Computed values

Formula & Space group & Theory & Result \\
\hline
manganese fluorosilicate & R-3 & r2SCAN+U & cell volume per atom 11.9 Å³ per atom \\
Be2W2BN5 & R3m & r2SCAN with spin-orbit coupling & valley splitting at the valence band maximum (r2SCAN) 0.000 meV \\